Calculated properties

CrIr (space group Pnma)
functional: r2SCAN
ΔE_hull: 80 meV atom⁻¹
cohesive energy per atom: 5.47 eV/atom
electronic density of states at the Fermi level N(EF): 0.84 per eV per atom
Sommerfeld parameter γ from the bare DOS at EF: 3.98 mJ/(mol K²)
mass density: 14.96 g/cm3
formation energy with SOC: -0.172 eV/atom

IrO3 (space group R-3c, No. 167)
functional: r2SCAN
ΔE_hull: 110 meV atom⁻¹
cohesive energy per atom: 4.52 eV/atom
electronic density of states at the Fermi level N(EF): 0.44 per eV per atom
Sommerfeld parameter γ from the bare DOS at EF: 4.16 mJ/(mol K²)
mass density: 9.37 g/cm3
formation energy with SOC: -0.637 eV/atom

AgGaAl2 (space group R-3m, No. 166)
functional: r2SCAN
ΔE_hull: 45 meV atom⁻¹
cohesive energy per atom: 3.20 eV/atom
electronic density of states at the Fermi level N(EF): 0.30 per eV per atom
Sommerfeld parameter γ from the bare DOS at EF: 2.84 mJ/(mol K²)
mass density: 5.80 g/cm3

Nb3AuZn (space group P213, No. 198)
functional: r2SCAN
ΔE_hull: 50 meV atom⁻¹
cohesive energy per atom: 4.97 eV/atom
electronic density of states at the Fermi level N(EF): 0.73 per eV per atom
Sommerfeld parameter γ from the bare DOS at EF: 8.60 mJ/(mol K²)
mass density: 10.63 g/cm3
formation energy with SOC: -0.152 eV/atom